Calculated properties

wurtzite beryllium selenide, Beᵢ center, in the growth that favours it most | r2SCAN with HSE06 band edges | defect formation energy of the +2 charge state for E_F at the valence band edge: 0.36 eV | defect formation energy of the +1 charge state for E_F at the valence band edge: 1.98 eV | defect formation energy of the 0 charge state for E_F at the valence band edge: 4.40 eV | defect formation energy of the -1 charge state for E_F at the valence band edge: 7.91 eV | defect formation energy of the -2 charge state for E_F at the valence band edge: 11.44 eV | defect formation energy of the -3 charge state for E_F at the valence band edge: 15.64 eV